Compound; Space group; Case; Functional; Result
copper(I) tetracyanoborate (CuBC4N4); #215; -2.4% biaxial strain in the (111) plane; HSE06+BSE; "binding energy of the lowest direct exciton 1.508 eV; energy of the lowest bright exciton 3.493 eV; refractive index at 589 nm with excitons 1.973"
vanadium iridium carbide (V2IrC); #194; -; r2SCAN meta-GGA; "states at Fermi level with spin-orbit coupling 0.62 per eV per atom; cohesive energy with spin-orbit coupling 6.44 eV/atom"